First-principles data

Crystal; Symmetry; System; Theory; Result
FrKCl₂; R-3m; -; PBEsol; "lowest ω_opt(Γ) (< 0 if imaginary) 60.44 1/cm; direction-averaged optical dielectric constant 2.551; isotropically averaged refractive index n(λ → ∞) 1.597; birefringence (n_e − n_o) 0.006"
RbCl2F; P4/mmm; -0.5% uniaxial strain along [100]; vdW-DF-C09; lowest ω_opt(Γ) (< 0 if imaginary) 52.91 1/cm
BiSb₃Nb₄O₁₆; P1; -; r2SCAN; "lowest ω_opt(Γ) (< 0 if imaginary) 58.74 1/cm; direction-averaged optical dielectric constant 5.353; isotropically averaged refractive index n(λ → ∞) 2.314"
InAl2P2As; Imm2; -; PBEsol; lowest ω_opt(Γ) (< 0 if imaginary) 77.38 1/cm
HgCd₃O₄; Pmmm; +3% strain along [010], no Poisson relaxation; PET-OMat-S (machine-learned potential); lowest ω_opt(Γ) (< 0 if imaginary) 26.27 1/cm
Ti₂InN; R3m; fixed Hf₂InN cell; PBEsol; lowest ω_opt(Γ) (< 0 if imaginary) 62.48 1/cm
Nb₂FeIr₃; Cmmm; -; PET-OMat-S (machine-learned potential); lowest ω_opt(Γ) (< 0 if imaginary) 72.62 1/cm
Cd₂BeSeTe₂; Imm2; -; PBEsol; lowest ω_opt(Γ) (< 0 if imaginary) 32.86 1/cm